Simulation summary

Task: estimate the r2SCAN result for LaC2 (Cmcm).
Answer: cell volume (Z = 4) 174.6 Å³

Q: What does PBEsol give for Hf₃Rh (Pm3̄n)?
A: The cell volume (Z = 2) is 149.8 Å³.

Task: estimate the PBEsol result for AgGeTaO₅ (C2/c).
Answer: cell volume (Z = 4) 418.6 Å³ and volume per atom 13.08 Å³

Task: estimate the r2SCAN+rVV10 result for RbGeBr₃ (rubidium germanium tribromide) (Imma).
Answer: cell volume 644.4 Å³ and number of atoms in the cell 20